Q: What does HSE06 hybrid DFT give for ScZrTaO6 [P42nm]?
A: The unit cell volume is 218.1 Å³ and the number of formula units Z is 2.

Task: estimate the AM05 result for Ba$_{3}$SrNb$_{2}$O$_{9}$ [P$\bar{3}$m1, #164].
Answer: unit cell volume 235.6 Å³ and number of atoms in the cell 15

Task: estimate the PET-OMAD-S (machine-learned potential) result for MgCd$_{2}$Zn$_{3}$S$_{3}$Se$_{3}$ [P31m, #157].
Answer: unit cell volume 277.2 Å³ and number of formula units Z 1

Task: estimate the GGA-PBEsol result for Pd2Si [P-62m].
Answer: unit cell volume (Z = 3) 124.8 Å³ and volume per atom 13.87 Å³

Task: estimate the SevenNet-0+D3(BJ) (machine-learned potential) result for ZrHf$_{2}$SeS$_{5}$ [Cm, #8].
Answer: unit cell volume (Z = 2) 395.3 Å³ and volume per atom 21.96 Å³

Q: What does r2SCAN+rVV10 give for NaInS2 [R-3m]?
A: The unit cell volume (hexagonal axes, 12 atoms) is 247.0 Å³.

Q: What does GGA-PBEsol give for K2Li4BiAs [Pmm2]?
A: The unit cell volume is 204.6 Å³ and the number of atoms in the cell is 8.

Q: What does PET-MAD-S 1.6 (machine-learned potential) give for WP$_{4}$ [C2/c, #15]?
A: The unit cell volume is 326.0 Å³ and the number of atoms in the cell is 20.

Q: What does GGA-PBEsol give for Ni$_{4}$ZnCuAl$_{2}$ [Cmmm, #65]?
A: The unit cell volume (Z = 2) is 182.2 Å³.

Task: estimate the r2SCAN meta-GGA result for Fe$_{2}$W$_{2}$O$_{9}$ [R$\bar{3}$c, #167].
Answer: unit cell volume (hexagonal axes) 844.7 Å³ and number of formula units Z 6

Q: What does r2SCAN+D3(BJ) give for Sb4SSeTe4 [Cm]?
A: The unit cell volume is 604.7 Å³, the number of formula units Z is 2 and the volume per atom is 30.24 Å³.

Task: estimate the PET-OMat-S (machine-learned potential) result for MoSnS2Te2 [C2].
Answer: unit cell volume 461.1 Å³ and number of formula units Z 2

Q: What does rigid-ion Morse (force field) give for ZnO [P3m1, #156]?
A: The unit cell volume is 139.7 Å³ and the number of formula units Z is 6.

Task: estimate the HSE06 hybrid DFT result for Ga$_{2}$Al$_{3}$PBi$_{4}$ [R3m, #160].
Answer: unit cell volume (hexagonal axes) 883.7 Å³, number of formula units Z 3 and volume per atom 29.46 Å³

Q: What does MACE-MPA-0 (machine-learned potential) give for FePt$_{4}$ [I4/m, #87]?
A: The unit cell volume is 150.5 Å³ and the number of formula units Z is 2.

Task: estimate the r2SCAN meta-GGA result for CdZn$_{3}$Se$_{2}$Te$_{2}$ [Cm, #8].
Answer: unit cell volume 434.2 Å³, number of atoms in the cell 16 and volume per atom 27.14 Å³

Task: estimate the PET-OMAD-S (machine-learned potential) result for chalcopyrite CuGaSe2 [I-42d].
Answer: unit cell volume (Z = 4) 343.8 Å³ and volume per atom 21.48 Å³

Q: What does r2SCAN meta-GGA give for Li6B3Sb [C2/m]?
A: The unit cell volume (Z = 2) is 279.0 Å³.

Task: estimate the PET-OMAD-S (machine-learned potential) result for Hf3GaN2 [Immm].
Answer: unit cell volume (Z = 2) 168.9 Å³

Q: What does PET-MAD-S 1.6 (machine-learned potential) give for SnSiGe$_{2}$ [I$\bar{4}$2d, #122]?
A: The unit cell volume is 395.7 Å³, the number of formula units Z is 4 and the volume per atom is 24.73 Å³.

Q: What does MACE-MPA-0 (machine-learned potential) give for KLiO [F$\bar{4}$3m, #216]?
A: The unit cell volume (Z = 4) is 205.5 Å³.

Task: estimate the r2SCAN meta-GGA result for Zr$_{2}$Fe$_{3}$Ir [R$\bar{3}$m, #166].
Answer: unit cell volume (hexagonal axes, Z = 3) 279.4 Å³

Task: estimate the HSE06 hybrid DFT result for K2MoO4 [C2/m].
Answer: unit cell volume 521.4 Å³, number of formula units Z 4 and volume per atom 18.62 Å³

Task: estimate the GGA-PBEsol result for Ag$_{5}$Al$_{2}$ [C2/c, #15].
Answer: unit cell volume (28 atoms) 453.9 Å³

Task: estimate the rev-vdW-DF2 result for HgSWO$_{6}$ [P$\bar{4}$2$_{1}$m, #113].
Answer: unit cell volume 250.0 Å³, number of atoms in the cell 18 and volume per atom 13.89 Å³

Task: estimate the PET-OMat-S (machine-learned potential) result for Y$_{2}$Ni$_{2}$GeSi [P$\bar{6}$m2, #187].
Answer: unit cell volume 109.1 Å³ and number of formula units Z 1

Q: What does MACE-MPA-0 (machine-learned potential) give for Ga$_{5}$AsSb$_{4}$ [Imm2, #44]?
A: The unit cell volume is 571.3 Å³ and the number of formula units Z is 2.

Q: What does GGA-PBEsol give for NaBiS$_{2}$ [I4$_{1}$/amd, #141]?
A: The unit cell volume (Z = 4) is 366.9 Å³.

Q: What does GGA-PBE give for FeSi-type RuSi [P213]?
A: The unit cell volume (Z = 4) is 106.2 Å³ and the volume per atom is 13.28 Å³.

Task: estimate the r2SCAN meta-GGA result for Zn$_{2}$MgCdS$_{3}$Se [Pm, #6].
Answer: unit cell volume 179.2 Å³, number of formula units Z 1 and volume per atom 22.40 Å³

Task: estimate the r2SCAN meta-GGA result for Hf$_{2}$NbC$_{3}$ [P$\bar{3}$m1, #164].
Answer: unit cell volume 72.24 Å³ and number of formula units Z 1

Q: What does GGA-PBEsol give for WTa2Ru5 [Fmm2]?
A: The unit cell volume is 470.2 Å³ and the number of formula units Z is 4.